First-principles data

TiPt4Al3 (P4/mmm, #123) by HSE06 hybrid DFT → lowest optical phonon at the zone centre (negative if imaginary) -53.71 cm⁻¹
ZnNiSnF6 (P312, #149) by r2SCAN+U (remark: without LO-TO splitting) → highest zone-center phonon frequency 443 cm⁻¹
Fe4BiAs (Imma) by HSE06 hybrid DFT → formation energy 0.08 eV per atom
Cu2ZnSi (R3m, #160) by r2SCAN meta-GGA → reflectance (450 nm) 61 %, reflectance (550 nm) 72 %, reflectance (633 nm) 75 %, reflectance (650 nm) 74 %
BaNi2Rh (R-3m, #166) by r2SCAN meta-GGA → permittivity at 633 nm (ε1) -3.1, permittivity at 633 nm (ε2) 14
NiZrO3 (R-3) by HSE06 hybrid DFT (remark: doubtful: it includes the strain energy of another functional's geometry) → formation energy -2.64 eV per atom
ditin trioxide (Sn2O3) (R-3, #148), Vac_O center by r2SCAN+rVV10 with HSE06 band edges → transition level above valence band (+2/+1) 0.33 eV, transition level below conduction band (+2/+1) 2.89 eV, transition level above valence band (+1/0) 0.41 eV, transition level below conduction band (+1/0) 2.80 eV, transition level above valence band (0/-1) 2.22 eV, transition level below conduction band (0/-1) 0.99 eV
TaNbRhAu (P4mm, #99) by r2SCAN meta-GGA → quadrupole coupling size (Nb) 11.8 MHz, highest NQR line (Nb) 1.97 MHz, field gradient Vzz (Rh) -11.6 ×10²¹ V/m², field gradient's asymmetry (Rh) 0.00
Hf7TiO16 (P1, #1) by r2SCAN meta-GGA → elastic constant (C45) 25.6 GPa, elastic constant (C46) 2.4 GPa, elastic constant (C56) -0.6 GPa
inverse spinel Zn2SnO4 (Imma), at 600 K by r2SCAN meta-GGA → cubic forces at classical thermal displacements percent of harmonic 23, four phonon percent of heat carrying phonons scattering 13, tunnelling percent of conductivity 10
amorphous O0.6Al0.4, C_Al center, mean over sites by r2SCAN meta-GGA (remark: the same calculation in HSE06 failed its lab check; a learned potential made the glass) → transition level above valence band (+1/0) 3.03 eV, transition level above valence band (0/-1) 2.33 eV, transition level above valence band (+1/-1) 2.68 eV
Rb2OsF8 (Imm2, #44) by r2SCAN meta-GGA → energy above hull 2 meV/atom, cohesive energy 3.86 eV/atom, density 4.60 g/cm³, formation energy with spin-orbit coupling -2.353 eV/atom